Calculated properties

We ran r2SCAN on SrAu4Al4 (space group I4/m) and found that its abs(C_Q) for Al is 4.78 MHz and its highest Al NQR frequency is 1.28 MHz.